Calculated properties

| compound | case | theory | remark | result |
|---|---|---|---|---|
| VSi$_2$/GaN(000$\bar{1}$) | - | r²SCAN with HSE06 band edges | this method failed its lab check | n-type barrier height 0.17 eV; p-type barrier height 2.98 eV |
| MoSi$_2$(110) [I4/mmm] on Ag$_3$PSe$_4$(010) [Pmn2$_1$] | - | r²SCAN+rVV10 with HSE06 band edges | this method failed a lab check: a barrier's change between two metals on one substrate | n-type barrier height 0.490 eV; p-type barrier height 0.838 eV |
| Mo$_3$Ga/diamond(001) | - | r²SCAN with HSE06 band edges | this method failed its lab check | n-type barrier height 3.40 eV; p-type barrier height 1.89 eV |
| TiTc(110) [Pm$\bar{3}$m] on GaSb(110) [F$\bar{4}$3m] | - | r²SCAN+rVV10 with HSE06 band edges | this method failed a lab check: a barrier's change between two metals on one substrate | n-type barrier height 0.35 eV; p-type barrier height 0.26 eV |
| Ag(111) contact to 1L MoS$_2$ | - | r²SCAN+rVV10 with HSE06 band edges | this method failed a lab check: a barrier's change between two contacts, against spectra | n-type barrier height 0.312 eV; p-type barrier height 1.77 eV |
| Pt(111) contact to 1L ZrSe$_3$ | - | r²SCAN+rVV10 with HSE06 band edges | the sheet didn't stay whole; this method failed a lab check: a barrier's change between two contacts, against spectra | n-type barrier height 0.337 eV; p-type barrier height 0.887 eV |
| AuZn(111) [Pm$\bar{3}$m] on Cr$_2$O$_3$(0001) [R$\bar{3}$c] | - | r²SCAN+rVV10 with HSE06 band edges | this method failed a lab check: a barrier's change between two metals on one substrate | n-type barrier height 1.94 eV; p-type barrier height 2.60 eV |
| interstitial oxygen segregated at the NiGe(001)/Ge(001) interface | 1.03×10¹⁴ atoms/cm² | HSE06 | another sort of site lies lower; the Fermi level reaches a band edge; an idealized interface; the same calculation in r2SCAN failed its lab check | Schottky barrier height for electrons, φ$_{Bn}$ 0.68 eV; Φ$_{Bp}$ 0.06 eV |
| ZrSi$_2$/Si(110), with interfacial P | - | r²SCAN with HSE06 band edges | this method failed its lab check | n-type barrier height 0.40 eV; p-type barrier height 0.71 eV |
| Ba$_2$Nb$_5$O$_9$(001) [P4/mmm] on BaTiO$_3$(100) [P4mm] | - | r²SCAN+rVV10 with HSE06 band edges | this method failed a lab check: a barrier's change between two metals on one substrate | n-type barrier height 0.140 eV; p-type barrier height 3.14 eV |
| VB/α-Ga$_2$O$_3$(11$\bar{2}$0) | - | r²SCAN with HSE06 band edges | this method failed its lab check | n-type barrier height 1.19 eV; p-type barrier height 3.43 eV |
| TaSi$_2$/InAs(110) | - | r²SCAN with HSE06 band edges | this method failed a lab check: a barrier's change between two contacts on one III–V crystal; this method failed a lab check: a barrier's change between two nitrides or other such compounds on Si or Ge | n-type barrier height -0.27 eV; p-type barrier height 0.52 eV |